Task: estimate the r2SCAN+rVV10 result for orthorhombic Gd4SiCl6 (space group Pbam).
Answer: mean Gd Bader volume 18.3 Å^3, mean Si Bader volume 30.9 Å^3 and mean Cl Bader volume 32.3 Å^3